First-principles data

tetragonal Y<sub>2</sub>ZnIn intermetallic [P4/mmm, no. 123], +1.2% axial strain in the [001] direction
functional: PBEsol
computed energy band gap: 0.0 eV

TaMnRuIr [F-43m]
functional: r²SCAN
CIE L*: 78
a* (CIELAB colour): -3
CIELAB b*: -3
CIE 1976 a,b chroma: 4

rhombohedral Tl<sub>2</sub>Pt(IO<sub>3</sub>)<sub>6</sub> [R-3, no. 148]
functional: r²SCAN
atomic volume: 16 Å³ per atom

rhombohedral SrMg<sub>3</sub>(CO<sub>3</sub>)<sub>4</sub> [R32, no. 155]
functional: r²SCAN
static dielectric constant ε<sub>0</sub>: 10

hexagonal La<sub>2</sub>RuIr<sub>3</sub> intermetallic [P6<sub>3</sub>/mmc, no. 194], Ir-193 Mossbauer data
functional: r²SCAN
isomeric shift of iridium referred to Ir metal: 1.25 mm/s

La2PdGe3 [Imm2]
functional: r²SCAN
free-carrier plasma frequency: 3.05 eV
RMS Fermi velocity: 4.67 ×10⁵ m/s
ρλ: 27.5 ×10⁻¹⁶ Ω m²
ω<sub>p</sub>,min: 2.90 eV
max. plasma freq.: 3.13 eV
resistivity scaling figure of merit ρλ for the best axis: 25.7 ×10⁻¹⁶ Ω m²

monoclinic aluminum gallium oxide AlGaO<sub>3</sub> [C2/c, no. 15], (001)-plane biaxial strain: -0.8%
functional: r²SCAN
atomic volume: 10 Å³ per atom

m-ZrO<sub>2</sub>, F in an interstitial position complexed with a La-for-Zr substitution
functional: PBE0
remark: the host may rearrange around La_Zr–F_i(0); the host may rearrange around F_i(0); F_i can rearrange into a lower defect
binding energy (energy released on pairing) for La<sub>Zr</sub>[0] + F<sub>i</sub>[0] -> (La<sub>Zr</sub>–F<sub>i</sub>)[0]: 2.43 eV

monoclinic Ca<sub>3</sub>S<sub>2</sub>BrCl [Cm, no. 8]
functional: r²SCAN
minimum optical phonon frequency ω<sub>min</sub> at the Γ point (imaginary modes negative): 83.63 cm^-1
orientationally averaged electronic relative permittivity ε<sub>r</sub>,∞: 3.503
orientationally averaged refractive index in the long-wavelength limit: 1.872

Nb2C [P-3m1], +1% biaxial strain in the (11-20) plane
functional: vdW-DF2
DOS within ~0.2 eV of E<sub>F</sub>: 0.413 states/eV per atom
average Fermi velocity: 2.862 10⁵ m/s
strain-induced change in total energy: 3.540 meV per atom
half-trace of the in-plane stress tensor (compression negative): 3.867 GPa

hexagonal HgCu<sub>5</sub> intermetallic [P-62m, no. 189]
functional: HSE06
bulk modulus K: 114 GPa

cubic copper tin oxide Cu<sub>6</sub>SnO<sub>8</sub> [Fm-3m, no. 225]
functional: r2SCAN+U
E_above_hull: 57 meV per atom
mass per unit volume: 5.41 g/cc
formation enthalpy with spin-orbit coupling: -0.986 eV/atom

CuCd2AlTe4 [I-42m]
functional: r²SCAN
shear modulus: 19 GPa
modulus of elasticity in tension: 50 GPa

trigonal cesium tungsten chloride CsW<sub>3</sub>Cl<sub>9</sub> [P-3, no. 147]
functional: r2SCAN+U+rVV10
Θ<sub>CW</sub>: -6410 K

monoclinic hafnium tungsten titanium silicide Hf<sub>3</sub>W<sub>2</sub>Ti<sub>3</sub>Si<sub>8</sub> [Pm, no. 6], In-for-Si substitution (site 8 of 8), on 1 of 16 sublattice sites
functional: PET-OMat-S (machine-learned potential)
ΔE<sub>sub</sub>: 1.8 eV

tetragonal Ag<sub>2</sub>Zn intermetallic [I4/mmm, no. 139]
functional: r²SCAN
resistivity–mean free path product along the worst axis: 9.26 ×10⁻¹⁶ Ω m²

hexagonal Mg<sub>6</sub>AuBi<sub>2</sub> intermetallic [P-62m, no. 189]
functional: r²SCAN
atomic volume: 23 Å³ per atom

hexagonal Yb<sub>3</sub>Si<sub>5</sub>(10-10) on wurtz-stannite Cu<sub>2</sub>CdSiSe<sub>4</sub>(010)
functional: r2SCAN+rVV10
remark: this method failed a lab check: work of separation
ideal work of separation (W<sub>sep</sub>): 1.27 J/m^2

tetragonal Zn<sub>2</sub>InGa<sub>2</sub> intermetallic [I4/mmm, no. 139]
functional: r²SCAN
second-order elastic constant C<sub>11</sub>: 87.9 GPa
second-order elastic constant C<sub>12</sub>: 46.2 GPa
second-order elastic constant C<sub>13</sub>: 34.9 GPa
second-order elastic constant C<sub>33</sub>: 134 GPa
second-order elastic constant C<sub>44</sub>: 32.7 GPa
second-order elastic constant C<sub>66</sub>: 11.4 GPa

rhombohedral thallium hafnium bromide Tl<sub>2</sub>HfBr<sub>6</sub> [R-3, no. 148]
functional: HSE06
computed lowest direct bandgap: 4.10 eV
computed band gap with SOC: 3.96 eV
computed minimum direct band gap with spin-orbit coupling: 4.01 eV

hexagonal Mg(0001) on trigonal Ge<sub>2</sub>Sb<sub>2</sub>Te<sub>5</sub>(0001)
functional: r2SCAN+rVV10
remark: this method failed a lab check: work of separation
ideal work of separation (W<sub>sep</sub>): 0.59 J/m^2

MnPd2Te3 [C2/m]
functional: r²SCAN
Mn-3d N(E<sub>F</sub>) per eV per Mn atom: 0.34
Pd-4d N(E<sub>F</sub>) per eV per Pd atom: 0.48
Te-5s N(E<sub>F</sub>) per eV per Te atom: 0.017
Te-5p N(E<sub>F</sub>) per eV per Te atom: 0.64

KNaSe [Pnma]
functional: r2SCAN+rVV10
E_above_hull: 0.0 meV per atom
atomization energy per atom: 2.90 eV/atom
mass per unit volume: 2.85 g/cc

tetragonal Ta<sub>2</sub>NbPd intermetallic [P4/mmm, no. 123]
functional: r²SCAN
atomic volume: 17 Å³ per atom